DFT results

DFT-r2SCAN predicts that Zn6Au8Ag (No. 148) has a CIELAB lightness L* of 91, an a* value of -1, a CIELAB b* of 6 and a chroma (C*_ab) of 6.